Within r2SCAN, the Ta5Sb4/Ge (111) contact is found to have an interfacial energy per unit area (γ_int) of 1.03 J/m2.

Within r2SCAN, the ErAs/diamond (111) contact is found to have an interfacial energy per unit area (γ_int) of 3.29 J/m2.

the RuAl/InP (110) contact was studied in r2SCAN, where its interfacial energy per unit area (γ_int) equals 0.85 J/m2.

Within r2SCAN, the CoSi/AlN (10-10) contact is found to have an interfacial energy per unit area (γ_int) of 2.75 J/m2.

the AuGa2/BP (110) contact was studied in r2SCAN, where its interfacial energy per unit area (γ_int) equals 1.44 J/m2.

the ErAu2/AlGaSb2 (001) contact was studied in r2SCAN, where its interfacial energy per unit area (γ_int) equals 0.62 J/m2.

Within r2SCAN, the Ta2Co/diamond (001) contact is found to have an interfacial energy per unit area (γ_int) of 3.50 J/m2.

Within r2SCAN, the Ga/Si (111) contact is found to have an interfacial energy per unit area (γ_int) of 0.67 J/m2.

Within r2SCAN, the Al/AlAs (110) contact is found to have an interfacial energy per unit area (γ_int) of 1.11 J/m2.

Within r2SCAN, the TaRh3/c-BN (110) contact is found to have an interfacial energy per unit area (γ_int) of 3.88 J/m2.

Within r2SCAN, the TiAl/ZnTe (001) contact is found to have an interfacial energy per unit area (γ_int) of 0.730 J/m2.

Within r2SCAN, the Hf3Ge2/Si (001) contact is found to have an interfacial energy per unit area (γ_int) of 0.58 J/m2.